Within r2SCAN, Pr$_{2}$ReC$_{2}$ (No. 62) (remark: 4f levels left out) is found to have an E$_{hull}$ of 0.0 meV atom⁻¹, an electronic DOS g(E$_{F}$) of 0.39 per eV per atom, a bare Sommerfeld coefficient of 4.55 mJ/(mol K²), a ρ$_{calc}$ of 8.70 g/cm^3 and a heat of formation with spin-orbit effects included of -0.344 eV/atom. Sc$_{2}$CoGe$_{2}$ (No. 12) was studied in r2SCAN, where its E$_{hull}$ equals 12 meV atom⁻¹, its cohesive energy of the solid equals 4.87 eV/atom, its electronic DOS g(E$_{F}$) equals 0.57 per eV per atom, its bare Sommerfeld coefficient equals 6.70 mJ/(mol K²) and its ρ$_{calc}$ equals 5.75 g/cm^3. Within r2SCAN, trigonal cesium potassium zinc fluoride (Cs3KZn2F9) (P-3m1, #164) is found to have an E$_{hull}$ of 19 meV atom⁻¹, a cohesive energy of the solid of 3.60 eV/atom, an electronic DOS g(E$_{F}$) of 0.29 per eV per atom, a bare Sommerfeld coefficient of 10.3 mJ/(mol K²) and a ρ$_{calc}$ of 4.83 g/cm^3. Ba6RhPd2Pt (R3) was studied in r2SCAN, where its E$_{hull}$ equals 63 meV atom⁻¹, its cohesive energy of the solid equals 3.61 eV/atom, its electronic DOS g(E$_{F}$) equals 0.61 per eV per atom, its bare Sommerfeld coefficient equals 14.3 mJ/(mol K²), its ρ$_{calc}$ equals 5.71 g/cm^3 and its heat of formation with spin-orbit effects included equals -0.437 eV/atom. Within r2SCAN, LaMg$_{5}$ (No. 191) is found to have an E$_{hull}$ of 35 meV atom⁻¹, a cohesive energy of the solid of 2.16 eV/atom, an electronic DOS g(E$_{F}$) of 0.52 per eV per atom, a bare Sommerfeld coefficient of 7.38 mJ/(mol K²) and a ρ$_{calc}$ of 2.74 g/cm^3. LaMgPdSn2 (I-4m2) was studied in r2SCAN, where its E$_{hull}$ equals 23 meV atom⁻¹, its cohesive energy of the solid equals 3.98 eV/atom, its electronic DOS g(E$_{F}$) equals 0.26 per eV per atom, its bare Sommerfeld coefficient equals 3.10 mJ/(mol K²), its ρ$_{calc}$ equals 6.98 g/cm^3 and its heat of formation with spin-orbit effects included equals -0.724 eV/atom. Within r2SCAN, CrMnBeAl (No. 216) is found to have an E$_{hull}$ of 120 meV atom⁻¹, a cohesive energy of the solid of 3.67 eV/atom, an electronic DOS g(E$_{F}$) of 0.07 per eV per atom, a bare Sommerfeld coefficient of 0.64 mJ/(mol K²) and a ρ$_{calc}$ of 4.95 g/cm^3. Within r2SCAN, TiZn7 (R-3m) is found to have an E$_{hull}$ of 71 meV atom⁻¹, a cohesive energy of the solid of 1.93 eV/atom, an electronic DOS g(E$_{F}$) of 0.39 per eV per atom, a bare Sommerfeld coefficient of 7.36 mJ/(mol K²) and a ρ$_{calc}$ of 7.23 g/cm^3. NaGeTcO$_{5}$ (No. 15) was studied in r2SCAN, where its E$_{hull}$ equals 44 meV atom⁻¹, its cohesive energy of the solid equals 4.95 eV/atom, its electronic DOS g(E$_{F}$) equals 0.06 per eV per atom, its bare Sommerfeld coefficient equals 1.20 mJ/(mol K²) and its ρ$_{calc}$ equals 4.65 g/cm^3. Within r2SCAN, TiMoGe$_{4}$ (No. 12) is found to have an E$_{hull}$ of 112 meV atom⁻¹, a cohesive energy of the solid of 4.49 eV/atom, an electronic DOS g(E$_{F}$) of 0.33 per eV per atom, a bare Sommerfeld coefficient of 4.62 mJ/(mol K²) and a ρ$_{calc}$ of 7.77 g/cm^3. Within r2SCAN, PdTi$_{6}$N$_{4}$ (No. 63) is found to have an E$_{hull}$ of 29 meV atom⁻¹, a cohesive energy of the solid of 6.24 eV/atom, an electronic DOS g(E$_{F}$) of 0.44 per eV per atom, a bare Sommerfeld coefficient of 11.3 mJ/(mol K²) and a ρ$_{calc}$ of 5.97 g/cm^3. Hf4GeC2Bi (P-6m2) was studied in r2SCAN, where its E$_{hull}$ equals 90 meV atom⁻¹, its cohesive energy of the solid equals 6.61 eV/atom, its electronic DOS g(E$_{F}$) equals 0.40 per eV per atom, its bare Sommerfeld coefficient equals 7.44 mJ/(mol K²), its ρ$_{calc}$ equals 12.46 g/cm^3 and its heat of formation with spin-orbit effects included equals -0.748 eV/atom. Y$_{3}$Mg$_{3}$PtSi$_{2}$ (No. 189) was studied in r2SCAN, where its E$_{hull}$ equals 0.0 meV atom⁻¹, its cohesive energy of the solid equals 4.45 eV/atom, its electronic DOS g(E$_{F}$) equals 0.32 per eV per atom, its bare Sommerfeld coefficient equals 6.75 mJ/(mol K²), its ρ$_{calc}$ equals 5.10 g/cm^3 and its heat of formation with spin-orbit effects included equals -0.830 eV/atom. MnSb4 (C2/m) was studied in r²SCAN+rVV10, where its E$_{hull}$ equals 94 meV atom⁻¹, its cohesive energy of the solid equals 2.93 eV/atom, its electronic DOS g(E$_{F}$) equals 0.40 per eV per atom, its bare Sommerfeld coefficient equals 4.65 mJ/(mol K²), its ρ$_{calc}$ equals 6.31 g/cm^3 and its heat of formation with spin-orbit effects included equals -0.001 eV/atom. IrPdPt$_{6}$ (No. 123) was studied in r2SCAN, where its E$_{hull}$ equals 37 meV atom⁻¹, its cohesive energy of the solid equals 5.64 eV/atom, its electronic DOS g(E$_{F}$) equals 1.42 per eV per atom, its bare Sommerfeld coefficient equals 26.80 mJ/(mol K²) and its ρ$_{calc}$ equals 20.18 g/cm^3. Within r²SCAN+U, Ra2YCo3O7 (P2/m) is found to have an E$_{hull}$ of 63 meV atom⁻¹, an electronic DOS g(E$_{F}$) of 0.07 per eV per atom, a bare Sommerfeld coefficient of 2.1 mJ/(mol K²), a ρ$_{calc}$ of 7.58 g/cm^3 and a heat of formation with spin-orbit effects included of -2.203 eV/atom.